Calculated properties

Sr$_6$Co$_3$ScO$_{12}$ (P1, triclinic) by r2SCAN+U -> electrons per atom (filled shells, Co 3d) 7.1, band centre from the valence band top (filled shells, Co 3d) -2.65 eV, electrons per atom (filled shells, Sc 3d) 1.3, band centre from the valence band top (filled shells, Sc 3d) -2.47 eV, electrons per atom (filled shells, O 2p) 5.2, band centre from the valence band top (filled shells, O 2p) -2.12 eV
B2 GdCu by r2SCAN -> elastic constant (C11) 117 GPa, elastic constant (C12) 48.6 GPa, elastic constant (C44) 35.5 GPa
Be2Zn3S2Se3 (R3m) by PET-OMAD-S (machine-learned potential) -> lowest optical phonon at the zone centre (negative if imaginary) 42.16 cm⁻¹
RbNaCu2I4 (I222) by r2SCAN+rVV10 -> nearest neighbours (Cu–I) 2.44 Å, nearest neighbours (Na–I) 3.07 Å, nearest neighbours (Rb–I) 3.68 Å
alpha-OsP4 (P21/c) by r2SCAN shifted to the HSE06 gap -> refractive index at 589 nm (at 23° from c) 4.06, refractive index at 589 nm (at 32° from a) 4.25, refractive index at 589 nm (along b) 4.36
ZnSnO$_3$ (R3m, rhombohedral), atomically thin sheet, 1 ML by PBEsol+D3 -> formation energy -1.37 eV per atom
Sc$_2$Au$_2$CdCu (I4/mmm, tetragonal) by LDA (remark: doubtful: it includes the strain energy of another functional's geometry) -> formation energy -0.58 eV per atom
RbPbPdF$_6$ (Imma, orthorhombic) by r2SCAN -> energy above hull 37 meV/atom, cohesive energy 3.66 eV/atom, density 5.31 g/cm³, formation energy with spin-orbit coupling -2.185 eV/atom
BiMnSe$_3$ (P2$_1$/m, monoclinic) by r2SCAN+rVV10 -> log moment slope with log volume 0.34, hydrostatic bulk modulus 42.3 GPa
TaRhPdZn (I$\bar{4}$m2, tetragonal) by OFR2 (remark: doubtful: it includes the strain energy of another functional's geometry) -> formation energy -0.48 eV per atom
AuSn$_2$P (R3m, rhombohedral) by r2SCAN -> mean Bader charge (Au) -0.69 e, mean Bader charge (Sn) 0.81 e, mean Bader charge (P) -0.93 e
BaLaIr (R$\bar{3}$m, rhombohedral) by r2SCAN+rVV10 -> resistivity times mean free path along worst axis 44.1 ×10⁻¹⁶ Ω m²